1. Na₂Ba₂UO₂S₄ (No. 2): r2SCAN meta-GGA shear modulus G 22.2 GPa, E-modulus 56.9 GPa, negative ratio of transverse to axial strain 0.28, crystal density 4.63 g/cm^3, hydrostatic bulk modulus 42.3 GPa, universal anisotropy index A^U 0.94
2. Ba₃Ag₄Bi₄ (No. 71): r²SCAN+rVV10 shear modulus G 27 GPa, E-modulus 69 GPa